DFT results

Na2ScInSe4 (sodium scandium indium selenide) (space group P2/m, no. 10); r2SCAN; net magnetic moment 0.00 μB per formula unit